First-principles data

β-BiI (space group C2/m) by r2SCAN+rVV10 → conventional cell volume 648.0 Å³, number of formula units Z 8
Co7Mo3Ti3 (space group R3m, #160) by r2SCAN+rVV10 → conventional cell volume (hexagonal axes) 482.5 Å³, number of formula units Z 3
strontium gallium tantalate (space group I4/m, #87) by PBE0 → conventional cell volume 244.6 Å³, number of atoms in the cell 20
Zn3Mg4O7 (space group R-3m, #166) by r²SCAN → conventional cell volume (hexagonal axes, 42 atoms) 397.9 Å³
η-Ni3Ti (space group P6_3/mmc, #194) by AM05 → conventional cell volume (Z = 4) 180.0 Å³
Bi4InCa (space group Cmcm, #63) by r2SCAN+rVV10 → conventional cell volume (Z = 4) 753.1 Å³, volume per atom 31.38 Å³
Nd2GeO4 (space group C2/m) by r²SCAN → conventional cell volume 459.8 Å³, number of formula units Z 4
ZnSnSbBi (space group R3m, #160) by r²SCAN → conventional cell volume (hexagonal axes) 396.8 Å³, number of atoms in the cell 12
C24H36N2O6 (space group P-1) by r2SCAN+rVV10 → conventional cell volume 548.8 Å³, number of atoms in the cell 68
ZnCd5Te6 (space group R3, #146) by WC → conventional cell volume (hexagonal axes) 1202 Å³, number of atoms in the cell 36
Ni4Fe3Zr2 (space group C2/m, #12) by r2SCAN+rVV10 → conventional cell volume (Z = 2) 236.5 Å³
WCuSe2 (space group P63mc) by r²SCAN → conventional cell volume 143.3 Å³, number of formula units Z 2
RbLi2AcBi2 (space group P-3m1) by GGA-PBEsol → conventional cell volume (Z = 1) 195.4 Å³
Pt7Cr3 (space group C2/m, #12) by GGA-PBEsol → conventional cell volume (20 atoms) 285.8 Å³
NiFeTiSi2 (space group I-4m2, #119) by optPBE-vdW → conventional cell volume (Z = 2) 131.8 Å³
Ga4Se3S2 (space group C2/m, #12) by DFT-LDA → conventional cell volume (Z = 2) 349.2 Å³, volume per atom 19.40 Å³
Ti (space group Im-3m) by GGA-PBEsol → conventional cell volume 33.00 Å³, number of atoms in the cell 2, volume per atom 16.50 Å³
SrZn2Sb2 (space group P-3m1) by PET-MAD-S 1.6 (machine-learned potential) → conventional cell volume (Z = 1) 135.9 Å³
MoTi2SbTe6 (space group P-3m1, #164) by DFT-LDA → conventional cell volume (Z = 2) 495.8 Å³
ZrSi3CGe3 (space group R3m) by HSE12s+SOC → conventional cell volume (hexagonal axes, Z = 3) 476.0 Å³
HgLiAgSiSe4 (space group I-4, #82) by GGA-PBEsol → conventional cell volume (16 atoms) 388.3 Å³, volume per atom 24.27 Å³
4H-Mn2SrBaO6 by r2SCAN+U → conventional cell volume 244.4 Å³, number of formula units Z 2
anti-K2NiF4-type Ca4As2O by HSE → conventional cell volume (Z = 2) 318.0 Å³, volume per atom 22.71 Å³
TaFeSe3 (space group P2_1/m, #11) by r2SCAN+rVV10 → conventional cell volume 218.8 Å³, number of atoms in the cell 10, volume per atom 21.88 Å³
Pt4MoTa (space group Pmmm, #47) by MACE-MPA-0 (machine-learned potential) → conventional cell volume 94.96 Å³, number of atoms in the cell 6
α-sodium metavanadate (space group C2/c, #15) by RPBE → conventional cell volume 637.2 Å³, number of formula units Z 8, volume per atom 15.93 Å³
In5Ti6Hf (space group Immm, #71) by r²SCAN → conventional cell volume 466.8 Å³, number of formula units Z 2
Pd2SeI2 (space group P41212) by r²SCAN → conventional cell volume (20 atoms) 690.8 Å³, volume per atom 34.54 Å³
ferroselite (iron diselenide) by GGA-PBE → conventional cell volume (6 atoms) 99.84 Å³
HfSe2Br2 (space group C2/m, #12) by r2SCAN+D3(BJ) → conventional cell volume (20 atoms) 543.9 Å³
TlAsTe2 (space group P-3m1) by r2SCAN+rVV10 → conventional cell volume (4 atoms) 122.0 Å³
Fr2Si4O9 (space group P6_3/m, #176) by r²SCAN → conventional cell volume 409.2 Å³, number of formula units Z 2, volume per atom 13.64 Å³